compound & space group & system & theory & remark & mean Fermi velocity [10⁵ m/s] \\
\hline
LaScNiCu & Amm2, #38 & with the lattice vectors of LaYNiCu & HSE & doubtful & 3.799 \\
Hf2RuZn & P4/mmm, #123 & - & r²SCAN+SOC & doubtful & 3.672 \\